First-principles data

## Al$_{3}$BSb$_{4}$ (Pmm2)
DFT (LDA) results
unit cell volume: 202.4 Å³
number of formula units Z: 1

## PdIn2Sn2 (I41/amd)
DFT-r2SCAN results
unit cell volume: 492.4 Å³
number of atoms in the cell: 20

## MnP-type NiSi (Pnma)
DFT-PBE results
cell volume V (Z = 4): 97.77 Å³

## Ti$_{9}$O$_{2}$N$_{4}$ (P$\bar{3}$c1)
DFT-r2SCAN results
cell volume V: 333.3 Å³
number of atoms in the cell: 30

## Pd$_{2}$NiO$_{4}$ (Cmmm)
DFT-HSE06 results
remark: doubtful: it relaxed to a cell whose proportions differ from the given one's by over 8%
unit cell volume: 160.2 Å³
number of atoms in the cell: 14

## Ta$_{4}$BS$_{5}$ (C2/m)
DFT-r2SCAN results
unit cell volume (20 atoms): 351.2 Å³

## HfH2S2 (C2/m)
r²SCAN+D3(BJ)-ATM results
unit-cell volume: 195.0 Å³
number of formula units Z: 2

## MoW6Al (P4/mmm)
DFT-PBEsol results
unit-cell volume (8 atoms): 124.1 Å³

## CsHSe (Ama2)
DFT-r2SCAN results
unit cell volume (12 atoms): 404.7 Å³

## PdTa$_{2}$ (I4/mcm)
r²SCAN+rVV10 results
unit cell volume: 205.6 Å³
number of atoms in the cell: 12

## Ni2CuAl4 (Cm)
EAM (force field) results
remark: doubtful: it relaxed to a cell whose proportions differ from the given one's by over 8%
conventional cell volume: 202.3 Å³
number of formula units Z: 2
volume per atom: 14.45 Å³

## Rh6AgGa5 (Cmmm)
DFT-r2SCAN results
volume of the unit cell (24 atoms): 332.2 Å³
volume per atom: 13.84 Å³

## SrZrF6 (Fm-3m)
DFT-PBEsol results
unit cell volume (Z = 4): 689.6 Å³
volume per atom: 21.55 Å³

## Mo$_{2}$I (P$\bar{3}$m1)
DFT-r2SCAN results
unit cell volume (Z = 1): 57.48 Å³

## Rb2KCu3As2 (R-3m)
vdW-DF3-opt2 results
cell volume (hexagonal axes, 24 atoms): 618.8 Å³
volume per atom: 25.78 Å³

## Mg$_{2}$SiO$_{4}$ (Cmc2$_{1}$)
DFT-r2SCAN results
unit cell volume (28 atoms): 242.8 Å³

## Zn$_{4}$SrBa (Imm2)
r²SCAN+D3(BJ)+SOC results
unit cell volume: 287.4 Å³
number of formula units Z: 2

## W2Re4C3 (Pbcn)
DFT-r2SCAN results
unit-cell volume: 433.4 Å³
number of atoms in the cell: 36

## HfY$_{5}$Sb$_{6}$ (C2/m)
r²SCAN+rVV10 results
unit cell volume (Z = 2): 681.1 Å³
volume per atom: 28.38 Å³

## VPdPt2 (I4/mmm)
DFT-r2SCAN results
volume of the unit cell: 116.8 Å³
number of atoms in the cell: 8

## CuPt-ordered In$_{0.5}$Ga$_{0.5}$As
PBE+D3(BJ) results
cell volume V (hexagonal axes, 12 atoms): 314.8 Å³
volume per atom: 26.23 Å³

## Ga$_{2}$CdMg$_{2}$BaGe$_{2}$O$_{10}$F$_{2}$ (C2)
DFT-HSE06 results
unit cell volume: 546.8 Å³
number of formula units Z: 2

## ordered GaAs$_{0.8}$Sb$_{0.2}$ (R3m)
HISS+SOC results
unit-cell volume (hexagonal axes, 30 atoms): 706.9 Å³

## MnO (P4$_{2}$/mnm)
DFT-HSE06 results
cell volume V (8 atoms): 110.7 Å³

## IrAl$_{2}$ (Pmmm)
BEEF-vdW results
conventional cell volume (6 atoms): 86.94 Å³

## V$_{2}$Co$_{2}$O$_{7}$ (P2$_{1}$/c)
r²SCAN+U results
conventional cell volume: 515.2 Å³
number of formula units Z: 4

## MgRh$_{2}$Li (Fm$\bar{3}$m)
optB86b-vdW results
unit cell volume: 219.4 Å³
number of formula units Z: 4

## ordered Cd$_{0.4}$Zn$_{0.6}$S$_{0.4}$Se$_{0.6}$ (Imm2)
r²SCAN+D4 results
volume of the conventional unit cell: 467.7 Å³
number of atoms in the cell: 20

## Ruddlesden-Popper ZrBa$_{2}$O$_{4}$
rigid-ion Morse (force field) results
unit-cell volume (14 atoms): 238.5 Å³

## YLa (I4$_{1}$/amd)
DFT-PBEsol results
volume of the unit cell: 262.2 Å³
number of atoms in the cell: 8

## GaSiO3 (P-31m)
rMS-RPBEl results
unit-cell volume: 117.3 Å³
number of formula units Z: 2

## Cu$_{8}$Se (I4/mmm)
DFT-PBEsol results
conventional cell volume (Z = 2): 217.3 Å³